First-principles data

Formula; Symmetry; Method; Result
tetragonal PaErN2Se; I4mm; r2SCAN; "Er 5d orbital occupancy per atom 1.6; VBM-referenced center of mass of the occupied Er 5d partial DOS -2.64 eV; Pa 6d orbital occupancy per atom 2.2; VBM-referenced center of mass of the occupied Pa 6d partial DOS -3.45 eV; Pa 5f orbital occupancy per atom 1.6; VBM-referenced center of mass of the occupied Pa 5f partial DOS -1.65 eV"
triclinic In4Sn3O12(001)/tetragonal Th2N2Te(101) heterojunction; -; r²SCAN+rVV10 with HSE06 band edges; "E_v(In4Sn3O12) - E_v(Th2N2Te) -2.96 eV; E_c(In4Sn3O12) - E_c(Th2N2Te) -2.22 eV"